Computed values

Within r2SCAN, monoclinic In<sub>8</sub>Sb<sub>2</sub>AsP<sub>3</sub> (Pm) is found to have a cell volume of 342.1 Å³ and a number of atoms in the cell of 14.

Within r2SCAN, triclinic Cu<sub>2</sub>Hg<sub>2</sub>In<sub>2</sub>TeS<sub>5</sub> (P1) is found to have a unit-cell volume of 290.4 Å³ and a number of atoms in the cell of 12.

Within PET-OMat-S (machine-learned potential), wurtzite BN is found to have a unit-cell volume of 23.85 Å³ and a number of atoms in the cell of 4.

Within BLYP, hexagonal intermetallic Sr<sub>5</sub>Mg (P-62m) is found to have a unit cell volume (6 atoms) of 283.6 Å³.

Within PBEsol, SrZn3S4 (P4/mmm) is found to have a volume of the conventional unit cell (8 atoms) of 152.6 Å³.

Mo3IrPt2 (P4/mmm) was studied in PBEsol, where its unit cell volume (Z = 1) equals 88.73 Å³.

Within vdW-DF3-opt1, tetragonal Ca<sub>2</sub>IrGaN (calcium iridium gallium nitride) (P4/mmm) is found to have a unit cell volume of 92.64 Å³ and a number of formula units Z of 1.

Within r2SCAN, orthorhombic InGa<sub>2</sub>P<sub>3</sub> (indium gallium phosphide) (Cmc2<sub>1</sub>) is found to have a volume of the conventional unit cell of 527.1 Å³ and a number of formula units Z of 4.

monoclinic intermetallic Sn<sub>2</sub>CuIn<sub>2</sub> (C2/m) was studied in PET-OMat-S (machine-learned potential), where its unit cell volume (10 atoms) equals 242.2 Å³.

Within PBE, K2GeAs2 (Ibam) is found to have a cell volume V (20 atoms) of 638.5 Å³.

orthorhombic Ti<sub>2</sub>Pd<sub>2</sub>GaSb (titanium palladium gallium antimonide) (Fdd2) was studied in HSE06, where its volume of the unit cell equals 881.1 Å³ and its number of formula units Z equals 8.

hexagonal intermetallic Ti<sub>2</sub>Sn (P6<sub>3</sub>/mmc) was studied in PBEsol, where its volume of the unit cell equals 105.9 Å³ and its number of atoms in the cell equals 6.